Compound & Space group & Case & Functional & Result \\
\hline
orthorhombic GaTeCl & #58 & Te on the Ga site & r2SCAN+rVV10 with HSE06 band edges & (3+/+) thermodynamic transition level below the conduction band edge 2.35 eV; (+/0) thermodynamic transition level above the valence band edge 1.17 eV; (+/0) thermodynamic transition level below the conduction band edge 1.86 eV; (0/-) thermodynamic transition level above the valence band edge 1.74 eV; (0/-) thermodynamic transition level below the conduction band edge 1.29 eV \\
AlTe & Fmm2 & - & HSE06 & computed monolayer bandgap E$_{g}$ 2.46 eV \\